Simulation summary

HSE06 + spin-orbit coupling predicts that negative charge carriers (e⁻) in SnGeTe$_{2}$ [#166] has a maximum power factor per unit relaxation time (PF/τ) at room temperature of 63 ×10¹⁰ W/(m K² s), a maximum power factor per unit relaxation time (PF/τ) at 600 K of 220 ×10¹⁰ W/(m K² s) and a maximum power factor per unit relaxation time (PF/τ) at 900 K of 410 ×10¹⁰ W/(m K² s).

HSE06 + spin-orbit coupling gives electrons in AgCu2NbSe4 [P-42m] a (S²σ/τ)_max at room temperature subject to abs(S) ≥ 100 μV/K of 5.1 ×10¹⁰ W/(m K² s).

r2SCAN predicts that Zn$_{4}$Ag$_{8}$Sr [#139] (remark: metallic, and in good metals electrons carry most of the heat) has a ratio of bulk modulus to shear modulus of 3.43, a longitudinal wave velocity of 3.71 km/s, a transverse sound velocity of 1.70 km/s, a mean sound velocity v$_{m}$ of 1.91 km/s, a Debye temperature θ$_{D}$ of 218 K and a theoretical minimum κ$_{L}$ of 0.58 W/(m·K).

HISS+SOC predicts that the (010) surface of TiNb2Mo3 [Amm2] (4.6 Å film) has an average DOS within approximately ±0.2 eV of the Fermi level of 0.924 states/eV per atom.

PET-MAD-S 1.6 (machine-learned potential) predicts that Hf2Ta4SiGe3 [Amm2] has a transverse acoustic velocity v$_{T}$ in polycrystalline form of 2.623 km/s and a Debye temperature from elastic constants of 338.6 K.

r2SCAN gives Np$_{2}$PH$_{2}$Te [#164] a net magnetization of 0.00 μB/atom.

r2SCAN+rVV10 gives BiTmTe$_{3}$ [#160] a bulk elastic modulus of 31 GPa.

r2SCAN + spin-orbit coupling gives CrMnGeO$_{6}$ [#102] an orbital moment per Cr atom (M ∥ c) of -0.028 μ_B, a Mn orbital moment for magnetization along the a axis of -0.016 μ_B and a Cr orbital moment for magnetization along the a axis of -0.028 μ_B.